At the r²SCAN level, CaMg₃Se₄ (Cm) ([010] axis strained uniaxially by -1.2%) shows a maximum first-shell Mg–neighbour separation r_max of 2.659 Å and a ⟨ε⊥⟩ of 0.427 %.